Calculations on Cs₃RbAu₂P₂ (Pm, #6) with DFT-r2SCAN yield an avg. NN distance at the Au site (2 neighbors) of 2.401 Å.